DFT results

AgNi (space group R-3m) by EAM (force field) -> unit cell volume (hexagonal axes) 87.31 Å³, number of atoms in the cell 6, volume per atom 14.55 Å³
Hf5Ga2N3 (space group R-3m) by GGA-PBEsol -> volume of the unit cell (hexagonal axes) 430.8 Å³, number of formula units Z 3, volume per atom 14.36 Å³
CsLi2F3 (space group P4/mmm) by r²SCAN -> cell volume V 250.2 Å³, number of formula units Z 3
cubic SnNb3 by GGA-PBEsol -> cell volume (8 atoms) 145.1 Å³
CuV (space group P2_1/m) by PET-MAD-S 1.6 (machine-learned potential) (remark: doubtful: it relaxed to a cell whose proportions differ from the given one's by over 8%) -> conventional cell volume 49.07 Å³, number of formula units Z 2, volume per atom 12.27 Å³
Mg4AsPN6 (space group Cm) by GGA-PBEsol -> unit cell volume (24 atoms) 274.5 Å³
UAsS (space group P4/nmm) by r²SCAN -> unit cell volume 128.6 Å³, number of formula units Z 2
La2Ru6SiGe3 (space group P-6m2) by GGA-PBE -> volume of the conventional unit cell 212.9 Å³, number of formula units Z 1
Hg(IO3)2 (space group P21) by r2SCAN+rVV10 -> unit cell volume (18 atoms) 283.1 Å³
WHfAg2O6 (space group Fm-3m) by GGA-PBEsol -> conventional cell volume 496.9 Å³, number of atoms in the cell 40, volume per atom 12.42 Å³
Ti22KN22 (space group P4/mmm) by r²SCAN -> unit cell volume 486.0 Å³, number of atoms in the cell 45
Si6C5Ge (space group Cm) by PET-OMat-S (machine-learned potential) -> unit cell volume (Z = 2) 285.1 Å³
BC2N (space group P222_1) by SevenNet-0 (machine-learned potential) -> volume of the unit cell 47.34 Å³, number of atoms in the cell 8, volume per atom 5.918 Å³
Zn7S3Se4 (space group Imm2) by Stillinger-Weber (force field) -> cell volume (28 atoms) 603.3 Å³
SnPdSeS2 (space group C2/m) by optB88-vdW -> unit cell volume (20 atoms) 506.0 Å³, volume per atom 25.30 Å³
Mg2Zn (space group I4/mcm) by r²SCAN -> unit-cell volume (Z = 4) 232.8 Å³, volume per atom 19.40 Å³
hexagonal MnYO3 (space group P6_3cm) by HSE06+D3 -> volume of the conventional unit cell (30 atoms) 362.4 Å³
AuNb8 (space group I4/mmm) by GGA-PBEsol -> volume of the unit cell 314.4 Å³, number of formula units Z 2
Ag4MnVO6 (space group C2/c) by PBE+U -> unit cell volume 658.6 Å³, number of formula units Z 4
Zr2SbS (space group R3m) by MACE-MPA-0 (machine-learned potential) -> unit-cell volume (hexagonal axes, 12 atoms) 247.6 Å³
Ti2Y2O5S2 (space group I4/mmm) by r2SCAN+rVV10 -> unit cell volume 323.8 Å³, number of formula units Z 2
CuSc2La (space group P4mm) by r2SCAN+SOC -> volume of the conventional unit cell 97.33 Å³, number of formula units Z 1, volume per atom 24.33 Å³
rock salt GeC (space group Fm-3m) by GFN1-xTB (tight binding) -> volume of the conventional unit cell 84.87 Å³, number of formula units Z 4
Be4GeTe5 (space group P3m1) by r2SCAN+rVV10 -> conventional cell volume (Z = 1) 235.6 Å³